Computed values

PdV2O6 (P-1) / DFT (r2SCAN) / cell volume V 103.1 Å³ / number of formula units Z 1 / volume per atom 11.46 Å³
TaFeP (Pnma) / MACE-MPA-0 (machine-learned potential) / cell volume V (12 atoms) 152.4 Å³
TaTiCo4Al2 (P4/mmm) / OFR2 / cell volume V 99.24 Å³ / number of atoms in the cell 8
Cu2O (P42/mnm) / SevenNet-l3i5 (machine-learned potential) / cell volume V (6 atoms) 70.56 Å³
YAuSi (Cmc21) / DFT (r2SCAN) / cell volume V (Z = 4) 248.3 Å³ / volume per atom 20.69 Å³
Y3MoO6 (R-3) / HISS / cell volume V (hexagonal axes) 839.5 Å³ / number of atoms in the cell 60
LaGa2 (P6/mmm) / DFT (r2SCAN) / cell volume V 71.76 Å³ / number of formula units Z 1
Ti8Mn3Ag (P4/mmm) / WC / cell volume V 177.6 Å³ / number of atoms in the cell 12
Cr2NiPt5 (I4/mmm) / MACE-MPA-0 (machine-learned potential) / cell volume V 233.4 Å³ / number of formula units Z 2
BaPb2 (P-3m1) / r2SCAN+rVV10 / cell volume V 111.3 Å³ / number of formula units Z 1 / volume per atom 37.11 Å³
Ta3W2Ni4 (P4/mmm) / DFT (r2SCAN) / cell volume V (Z = 2) 254.5 Å³ / volume per atom 14.14 Å³
LiCaInF6 (P3) / hybrid DFT (HSE06) / cell volume V (9 atoms) 99.74 Å³